Computed values

When Cr9C7N2 (Immm) is calculated with r²SCAN, the net magnetic moment is 18.27 μB per formula unit.

When Co4Cu (R-3m) is calculated with N12 (remark: another spin order may be lower), the net magnetic moment is 6.05 μB per formula unit.

We ran PBE0 on Ba2BiFeS5 (Pnma) (remark: in its own antiferromagnetic order) and found that its net magnetic moment is 0.00 μB per formula unit.

When TiN (P63/mmc) is calculated with r²SCAN, the net magnetic moment is 0.00 μB per formula unit.

When Zr3V2Sn3B (P63/mcm) is calculated with r²SCAN, the net magnetic moment is 0.00 μB per formula unit.

We ran r²SCAN on Zr4TaN4 (I4/m) and found that its net magnetic moment is 0.00 μB per formula unit.

We ran r2SCAN+rVV10 on CoCu11 (C2/m) (remark: another spin order may be lower) and found that its net magnetic moment is 1.89 μB per formula unit.

When Rb3GdSi2O7 (P63/mmc) is calculated with r²SCAN, the net magnetic moment is 7.00 μB per formula unit.

We ran LDA on V3Ga (P63/mmc) and found that its net magnetic moment is 0.00 μB per formula unit.

We ran r²SCAN on AgCu2TiS4 (I-42m) and found that its net magnetic moment is 0.82 μB per formula unit.

We ran r²SCAN on YMgCu4 (F-43m) and found that its net magnetic moment is 0.00 μB per formula unit.

We ran LDA+U on VH4O2Cl2 (C2/m) (remark: not the ground state) and found that its net magnetic moment is 3.00 μB per formula unit.